Simulation summary

compound & symmetry & case & functional & remark & result & experiment \\
\hline
VP2 & I4/mcm & - & r2SCAN & - & maximum sphere-projected spin moment 1.07 μB & - \\
Nb2Zr2C3 & C2/m, monoclinic & - & r2SCAN & - & B0 206 GPa & - \\
SnBiTe2 & Cmcm, orthorhombic & - & r2SCAN+rVV10 & - & calculated electronic band gap Eg with SOC included 0.00 eV & - \\
RuTaSe4 & Pmn2_1, orthorhombic & - & r2SCAN+rVV10 & - & crystal density 7.68 g/cm3 & - \\
amorphous Sb33Ge5Te62 & - & - & r2SCAN+rVV10 & a learned potential made the glass & electronic dielectric constant 19.8; static dielectric constant ε0 52.8 & - \\
BeCsF3(001) surface & P2_12_12_1, orthorhombic & d_slab = 19.4 Å & HSE06 & - & surface ionization energy 8.70 eV & - \\
GaNi2Pd & P4/mmm, tetragonal & biaxially strained by -0.8% in the (110) plane & MS-PBEl & - & average DOS within approximately ±0.2 eV of the Fermi level 0.512 states/eV per atom; mean magnitude of the group velocity on the Fermi surface 3.328 10⁵ m/s; spin polarisation near the Fermi level -59.08 %; max. atomic spin moment ms 0.491 μB; strain energy 1.868 meV per atom; mean in-plane stress (negative in compression) -2.741 GPa & - \\
Tb5S7 & C2/m, monoclinic & - & r2SCAN & - & Tb–S nearest-neighbor distance 2.69 angstrom & - \\
δ-tungsten carbide & - & uniaxially strained by -3% along [11-20] & HSE06 & - & calculated bandgap energy 0.00 eV & unstrained WC (P-6m2): band gap = 0 eV (a metal, no gap) \\
Zn2Rh5Ti & I4/mmm, tetragonal & - & r2SCAN & - & average Bader charge of Ti 1.58 e; average Bader charge of Rh -0.47 e; average Bader charge of Zn 0.39 e & - \\
CuTi2H2(100) surface & I4/mmm, tetragonal & d_slab = 7.8 Å & HSE06 & - & average DOS within approximately ±0.2 eV of the Fermi level 0.354 states/eV per atom & - \\
CaSr2BaS4 & P2/m, monoclinic & - & r2SCAN+rVV10 & - & Ba 5p electron count per atom (filled states) 6.0; Ba 5p-band center vs. VBM (occupied states) -11.28 eV; S 3p electron count per atom (filled states) 5.5; S 3p-band center vs. VBM (occupied states) -1.11 eV & - \\
PdIr9W2 & P4/mmm, tetragonal & - & r2SCAN & - & W–Ir nearest-neighbor distance 2.63 angstrom; Ir–Ir nearest-neighbor distance 2.70 angstrom; Ir–Pd nearest-neighbor distance 2.74 angstrom & - \\
Ru2Ho2O7 pyrochlore & - & - & PBEsol+U & - & ε(0) 20.0 & - \\
amorphous HfSiO4 & - & Al on Si's site, mean over sites & HSE06 & this method failed its lab check; a learned potential made the glass & ε(0/−1) − Ev 1.18 eV; Ec − ε(0/−1) 4.76 eV & - \\
Hg4Te3Se & Pmn2_1, orthorhombic & - & r2SCAN + SOC & The undoped crystal's own electrons and holes change the coefficient by 10 μV/K or more up to 10¹⁹ per cm³ at 300 K, up to 10²⁰ at 600 K and up to 10²⁰ at 900 K, and the second set's often at heavier doping and lower temperature too. Those values, of which some even have their sign reversed, hang on the gap, and on giving electrons and holes the same relaxation time. r2SCAN usually makes a gap too narrow. HSE06 gives these bands no gap & a-axis electrical conductivity per relaxation time σ/τ of the undoped material at 300 K 0.67 ×10¹⁸ per Ω m s; a-axis electrical conductivity per relaxation time σ/τ of the undoped material at 600 K 1.9 ×10¹⁸ per Ω m s; a-axis electrical conductivity per relaxation time σ/τ of the undoped material at 900 K 3.2 ×10¹⁸ per Ω m s; b-axis electrical conductivity per relaxation time σ/τ of the undoped material at 300 K 0.63 ×10¹⁸ per Ω m s; b-axis electrical conductivity per relaxation time σ/τ of the undoped material at 600 K 1.8 ×10¹⁸ per Ω m s; b-axis electrical conductivity per relaxation time σ/τ of the undoped material at 900 K 3.2 ×10¹⁸ per Ω m s & - \\